DFT results

Compound  Space group  Functional  Result
O3 Te1  Pnna, No. 52  WC  volume of the unit cell (16 atoms) 208.2 Å³
Cs2MnP2  Ibam  PBE  volume of the unit cell (Z = 4) 669.4 Å³
Ge1 Se2 Si1 Te2  C2, No. 5  r2SCAN+rVV10  volume of the unit cell 364.6 Å³; number of atoms in the cell 12
Pt7 V5  C2/m, No. 12  PET-OMat-S (machine-learned potential)  volume of the unit cell 348.4 Å³; number of formula units Z 2
SrNiOTe  Cmcm  PBE  volume of the unit cell 373.3 Å³; number of atoms in the cell 16; volume per atom 23.33 Å³
Be2 Co1  Fd-3m, No. 227  r2SCAN  volume of the unit cell (24 atoms) 200.4 Å³
Ba4ScPu3O12  C2/m  r2SCAN+U  volume of the unit cell 646.8 Å³; number of atoms in the cell 40
Ga1 Li1 S1 Te1  I2_12_12_1, No. 24  HISS  volume of the unit cell 385.9 Å³; number of atoms in the cell 16